Calculated properties

With r²SCAN+rVV10, we obtain for NaZnSb (P4/nmm, no. 129) a formation enthalpy of -0.39 eV/atom.
With r²SCAN+rVV10, we obtain for HgF2·H2O (Cm, no. 8) a formation enthalpy of -1.31 eV/atom.
Calculations on ZrTaNi6 (P-6m2, no. 187) with r2SCAN yield a formation enthalpy of -0.38 eV/atom.
Calculations on LiNbO2 (P63/mmc, no. 194) with r2SCAN yield a formation enthalpy of -2.55 eV/atom.
With r²SCAN+D3(BJ), we obtain for Hg3AsSe3SI (P63mc, no. 186) a formation enthalpy of -0.29 eV/atom.
With r²SCAN+rVV10, we obtain for Cs2KEuCl6 (Fm-3m) a formation enthalpy of -2.37 eV/atom.
With r2SCAN, we obtain for Sr2TiTaO6 (I4/m, no. 87) a formation enthalpy of -3.34 eV/atom.
With r2SCAN, we obtain for Li2SiSeS4 (Pnma, no. 62) a formation enthalpy of -0.80 eV/atom.
Calculations on perovskite-type LaRh3B with r2SCAN yield a formation enthalpy of -0.73 eV/atom.
With r²SCAN+rVV10, we obtain for cubic perovskite KNiF3 a formation enthalpy of -2.68 eV/atom.
Calculations on PbZnF4 (I41/a, no. 88) with r2SCAN yield a formation enthalpy of -2.55 eV/atom.
With r2SCAN, we obtain for A15 Ta3Sb a formation enthalpy of -0.16 eV/atom.